| compound | symmetry | method | result |
|---|---|---|---|
| tetragonal NaCuHgSiS4 | I-4, #82 | r²SCAN | volume of the unit cell (16 atoms) 343.9 Å³ |
| tetragonal SiSe2 (silicon diselenide) | I-42d, #122 | PET-OMat-S (machine-learned potential) | cell volume V (Z = 4) 333.8 Å³ |
| cubic MgSn2S4 | Fd-3m, #227 | r²SCAN+rVV10 | unit-cell volume 1309 Å³; number of formula units Z 8 |
| triclinic MgVO3 | P-1, #2 | r²SCAN+U | unit-cell volume (10 atoms) 100.0 Å³ |
| rhombohedral GeSb2Te4 (GST124) | R3m, #160 | vdW-DF3-opt2 | cell volume (hexagonal axes) 662.7 Å³; number of formula units Z 3 |
| cubic YAuAgAl | F-43m, #216 | GGA-PBEsol | cell volume (16 atoms) 304.9 Å³; volume per atom 19.06 Å³ |
| triclinic CsNbO3 (cesium niobate) | P-1, #2 | r²SCAN | unit cell volume (Z = 4) 377.4 Å³ |
| orthorhombic Cs4Au2PSb | Amm2, #38 | PET-MAD-S 1.6 (machine-learned potential) | volume of the conventional unit cell 618.6 Å³; number of formula units Z 2 |
| Cu2HgSiS2Se2 | Fmm2 | GGA-PBEsol | unit-cell volume 651.5 Å³; number of formula units Z 4 |
| orthorhombic Ca2CuSn6 | Amm2, #38 | r²SCAN | conventional cell volume (Z = 2) 476.1 Å³ |
| tetragonal RhNi4 | I4/mmm, #139 | SevenNet-l3i5 (machine-learned potential) | unit cell volume (10 atoms) 116.9 Å³ |
| orthorhombic Ba2PdO3 | Immm, #71 | r²SCAN | unit-cell volume (12 atoms) 210.2 Å³ |